Y-Rh-Ir-Ga compound Y2RhIr3Ga4 (P-4m2)
functional: r2SCAN meta-GGA
volume-normalized absorption cross section of a small nanosphere in water (400–700 nm): 15 μm²/μm³
volume-normalized absorption cross section of a small nanosphere in water (700–1350 nm): 5.1 μm²/μm³

Mg-Au-Al compound MgAuAl2 (Cmcm)
functional: r2SCAN meta-GGA
volume-normalized absorption cross section of a small nanosphere in water (400–700 nm): 10 μm²/μm³
volume-normalized absorption cross section of a small nanosphere in water (700–1350 nm): 5.1 μm²/μm³

La-Co-Ga compound LaCoGa4 (Cmcm)
functional: r2SCAN meta-GGA
volume-normalized absorption cross section of a small nanosphere in water (400–700 nm): 13 μm²/μm³
volume-normalized absorption cross section of a small nanosphere in water (700–1350 nm): 4.4 μm²/μm³

Ba-Pd-In-Ga compound BaPd2In2Ga (P4/mmm)
functional: r2SCAN meta-GGA
volume-normalized absorption cross section of a small nanosphere in water (400–700 nm): 25 μm²/μm³
volume-normalized absorption cross section of a small nanosphere in water (700–1350 nm): 6.1 μm²/μm³

Mg-Rh-Cu compound Mg2RhCu2 (R-3m)
functional: r2SCAN meta-GGA
volume-normalized absorption cross section of a small nanosphere in water (400–700 nm): 24 μm²/μm³
volume-normalized absorption cross section of a small nanosphere in water (700–1350 nm): 4.8 μm²/μm³

Zr4Al11Si (zirconium aluminum silicide) (Pmmm)
functional: r2SCAN meta-GGA
volume-normalized absorption cross section of a small nanosphere in water (400–700 nm): 11 μm²/μm³
volume-normalized absorption cross section of a small nanosphere in water (700–1350 nm): 4.3 μm²/μm³

ZrFeBC (P4/nmm)
functional: r2SCAN meta-GGA
volume-normalized absorption cross section of a small nanosphere in water (400–700 nm): 16 μm²/μm³
volume-normalized absorption cross section of a small nanosphere in water (700–1350 nm): 4.2 μm²/μm³

Mn-Ir-Cu-Ga compound MnIrCuGa (F-43m)
functional: r2SCAN meta-GGA
volume-normalized absorption cross section of a small nanosphere in water (400–700 nm): 15 μm²/μm³
volume-normalized absorption cross section of a small nanosphere in water (700–1350 nm): 5.0 μm²/μm³

Zr3TiO (zirconium titanium oxide) (Pm-3m)
functional: r2SCAN meta-GGA
volume-normalized absorption cross section of a small nanosphere in water (400–700 nm): 14 μm²/μm³
volume-normalized absorption cross section of a small nanosphere in water (700–1350 nm): 4.5 μm²/μm³

YAg4In (F-43m)
functional: r2SCAN meta-GGA
volume-normalized absorption cross section of a small nanosphere in water (400–700 nm): 12 μm²/μm³
volume-normalized absorption cross section of a small nanosphere in water (700–1350 nm): 1.8 μm²/μm³

Rh5Ge2As (Pbam)
functional: r2SCAN meta-GGA
volume-normalized absorption cross section of a small nanosphere in water (400–700 nm): 14 μm²/μm³
volume-normalized absorption cross section of a small nanosphere in water (700–1350 nm): 4.4 μm²/μm³

In7Te (Fm-3m)
functional: r2SCAN meta-GGA
volume-normalized absorption cross section of a small nanosphere in water (400–700 nm): 8.1 μm²/μm³
volume-normalized absorption cross section of a small nanosphere in water (700–1350 nm): 2.3 μm²/μm³